We ran DFT-r2SCAN on LaInIrO6 (P-31c) and found that its Ir spin moment magnitude (with SOC) is 1.07 μB and its O spin moment magnitude (with SOC) is 0.15 μB.

We ran r²SCAN+U on Fr₂NpO₂Br₄ (P2₁/c) and found that its calculated band-gap energy is 1.8 eV.

We ran DFT-r2SCAN on Sr2AgSbO6 (P21/c) (at 300 K) and found that its lattice contribution to the thermal conductivity along a within one grain of size 100 nm is 4.0 W m⁻¹ K⁻¹, its b-axis lattice thermal conductivity of a single 100 nm grain is 3.5 W m⁻¹ K⁻¹ and its phonon thermal conductivity in the c direction inside one 100 nm grain is 2.9 W m⁻¹ K⁻¹.

When the (100) face of germanium dioxide (C2/m) (t_film = 13.7 Å) is calculated with DFT-HSE06, the valence band maximum below the vacuum level is 9.8 eV.